First-principles data

## orthorhombic tungsten molybdenum telluride WMoTe4 in No. 31
rev-vdW-DF2 results
conventional cell volume: 321.4 Å³
number of atoms in the cell: 12

## tetragonal iridium nickel silicide IrNiSi in No. 129
r2SCAN meta-GGA results
volume of the unit cell: 73.72 Å³
number of atoms in the cell: 6

## orthorhombic Co5Ga6 intermetallic in No. 71
r2SCAN meta-GGA results
unit-cell volume: 269.5 Å³
number of atoms in the cell: 22
volume per atom: 12.25 Å³

## HfNH in F-43m
rSCAN results
cell volume V: 121.5 Å³
number of atoms in the cell: 12

## monoclinic lead tin selenide Pb2SnSe3 in No. 12
DFT (PBEsol) results
unit cell volume: 664.4 Å³
number of formula units Z: 4
volume per atom: 27.68 Å³

## Cs2LiCdF6 in Fm-3m
SevenNet-0 (machine-learned potential) results
unit cell volume (Z = 4): 706.9 Å³

## anti-Ruddlesden-Popper Na4OI2
HSE06 hybrid DFT results
cell volume: 347.7 Å³
number of formula units Z: 2
volume per atom: 24.83 Å³

## cubic LiTaRuSn intermetallic in No. 216
DFT-LDA results
cell volume V: 239.5 Å³
number of formula units Z: 4

## trigonal ScCrTeO6 in No. 150
HSE06 hybrid DFT results
unit cell volume (Z = 3): 299.2 Å³
volume per atom: 11.08 Å³

## orthorhombic nickel zinc boride NiZnB in No. 63
r2SCAN meta-GGA results
unit-cell volume: 118.6 Å³
number of atoms in the cell: 12
volume per atom: 9.880 Å³

## rhombohedral Bi2GeS4 in No. 166
rev-vdW-DF2 results
unit cell volume (hexagonal axes, 21 atoms): 512.4 Å³
volume per atom: 24.40 Å³

## orthorhombic SnSi3CGe3 in No. 38
DFT (PBEsol) results
cell volume: 314.9 Å³
number of formula units Z: 2